CdSiN₂ (I4̄2d), at 5 gigapascals
functional: BEEF-vdW
computed VBM–CBM gap: 1.9 eV

Fe₃As (P6₃/mmc)
functional: HSE06
computed VBM–CBM gap: 0.0 eV